First-principles data

Crystal & Space group & System & Method & Remark & Result & lab value \\
\hline
tetragonal CoFe4Sb4 & I4/m & - & r²SCAN & - & density 7.52 g/cm³; decomposition energy (negative if stable) 141 meV atom⁻¹; cohesion energy 3.65 eV/atom; DOS at EF 0.48 per eV per atom & - \\
orthorhombic Sc2Se3 & Fddd & - & r²SCAN & - & density 4.48 g/cm³; decomposition energy (negative if stable) -100 meV atom⁻¹; cohesion energy 5.10 eV/atom & density = 4.55 g/cm³ (Sc2S3 type, orthorhombic, 298 K), cohesive energy = 4.91 eV per atom (heats of formation) \\
Rb2ZnHgF6 & Fm-3m & - & PBEsol & - & density 5.702 g/cm³; average nearest-neighbor distance ⟨dNN⟩ 2.256 Å; lattice parameter a 8.625 Å; average distance from the Zn site to its 6 nearest neighbors 2.024 Å & - \\
amorphous Ti0.62Pb0.38O1.62 & - & - & r²SCAN+rVV10 & a learned potential made the glass & density 5.906 g/cm³; modulus of elasticity 63.3 GPa; mean number of nearest neighbours around a cation 5.53; mean bond length 2.164 Å; formation energy relative to the pure elements -2.73 eV/atom & - \\
trigonal Cu2CdBaP2 & P-3m1 & - & r²SCAN & - & density 6.256 g/cm³; average nearest-neighbor distance ⟨dNN⟩ 2.595 Å; lattice parameter a 4.094 Å & - \\
Mn2RuIn & F-43m & - & PBEsol & - & density 9.417 g/cm³; average nearest-neighbor distance ⟨dNN⟩ 2.652 Å; lattice parameter a 6.125 Å; average distance from the Ru site to its 8 nearest neighbors 2.652 Å & - \\
ScTa5 & Cmmm & at 1 GPa & r²SCAN & - & density 14.13 g/cm³; average nearest-neighbor distance ⟨dNN⟩ 2.823 Å; minimum distance from Ta to any other atom 2.796 Å & - \\
monoclinic NbGdSiN4 & P2_1/c & - & r²SCAN & - & density 6.14 g/cm³; decomposition energy (negative if stable) -12 meV atom⁻¹; cohesion energy 6.34 eV/atom & - \\
hexagonal ZnYSi & P6_3/mmc & - & r²SCAN & - & density 5.17 g/cm³; decomposition energy (negative if stable) 8 meV atom⁻¹; cohesion energy 4.14 eV/atom; DOS at EF 0.44 per eV per atom & - \\
Li5Ag4Sb3 & I-4m2 & - & r²SCAN & - & density 6.23 g/cm³; decomposition energy (negative if stable) 23 meV atom⁻¹; cohesion energy 2.64 eV/atom; DOS at EF 0.01 per eV per atom & - \\
amorphous scandium aluminum hafnium strontium oxynitride (Al/(Sc+Al+Hf+Sr) = 0.25, Hf/(Sc+Al+Hf+Sr) = 0.25, Sr/(Sc+Al+Hf+Sr) = 0.22, N/(N+O) = 0.25) & - & - & r²SCAN+rVV10 & a learned potential made the glass & density 5.410 g/cm³; modulus of elasticity 116.709 GPa; mean number of nearest neighbours around a cation 5.438; mean bond length 2.187 Å; formation energy relative to the pure elements -2.987 eV/atom & - \\
triclinic Cd3Sb2O8 & P-1 & - & r²SCAN & - & density 6.97 g/cm³; cohesion energy 3.83 eV/atom & - \\
tetragonal SnMgNa2S4 & I-4 & - & r²SCAN & - & density 2.57 g/cm³; decomposition energy (negative if stable) 31 meV atom⁻¹; cohesion energy 3.53 eV/atom & - \\
Ca5MgZn8O2N8 & R-3m & - & r²SCAN & - & density 5.07 g/cm³; decomposition energy (negative if stable) 33 meV atom⁻¹ & - \\
orthorhombic ZnCd2S3 & Cmc2_1 & - & r²SCAN & - & density 4.60 g/cm³; decomposition energy (negative if stable) 4 meV atom⁻¹; cohesion energy 2.93 eV/atom & - \\
trigonal CuPd3Mg2 & P-3m1 & - & r²SCAN & elastically unstable & density 8.16 g/cm³ & - \\
chalcopyrite AlLiTe2 & - & - & r²SCAN & - & density 3.98 g/cm³; cohesion energy 3.28 eV/atom & - \\
orthorhombic TiZr2N4 & Pnma & - & r²SCAN & - & density 5.89 g/cm³; decomposition energy (negative if stable) 84 meV atom⁻¹; cohesion energy 6.72 eV/atom & - \\
rhombohedral NaBO2 & R-3c & - & r²SCAN & - & density 2.54 g/cm³; decomposition energy (negative if stable) -27 meV atom⁻¹; cohesion energy 5.67 eV/atom & density = 2.464 g/cm³ (hexagonal) \\
hexagonal Ta31Li32SbO64 & P-6m2 & - & r²SCAN & - & density 9.47 g/cm³; decomposition energy (negative if stable) 44 meV atom⁻¹; cohesion energy 6.30 eV/atom & - \\
amorphous As0.06Sb0.3Se0.64 & - & - & r²SCAN+rVV10 & - & density 5.054 g/cm³; modulus of elasticity 18.528 GPa; mean bond length 2.597 Å; formation energy relative to the pure elements -0.135 eV/atom & - \\
monoclinic Zn2CdMg2Se5 & C2 & - & r²SCAN & - & density 4.51 g/cm³; decomposition energy (negative if stable) 12 meV atom⁻¹; cohesion energy 3.08 eV/atom & - \\
Rb2NaTa3O9 & P-3m1 & - & r²SCAN & - & density 7.595 g/cm³; average nearest-neighbor distance ⟨dNN⟩ 2.165 Å; lattice parameter a 5.666 Å; lattice constant c 6.926 Å; average distance from the Rb site to its 12 nearest neighbors 2.839 Å & - \\
hexagonal AlTi3C2 & P6_3/mmc & - & r²SCAN+rVV10 & - & density 4.28 g/cm³; decomposition energy (negative if stable) -9 meV atom⁻¹; cohesion energy 6.55 eV/atom; DOS at EF 0.28 per eV per atom & density = 4.25 g/cm³ (hexagonal MAX phase, theoretical density) \\